compound	space group	method	incompressibility [GPa]
W2Ti	P-3m1, #164	PBEsol	243